Al7P5As2 (R3m)
functional: SevenNet-l3i5+D3(BJ) (machine-learned potential)
unit cell volume (hexagonal axes): 876.6 Å³
number of atoms in the cell: 42

tetragonal Nb$_{5}$Pd (P4/mmm)
functional: PET-OMAD-S (machine-learned potential)
unit cell volume (6 atoms): 102.8 Å³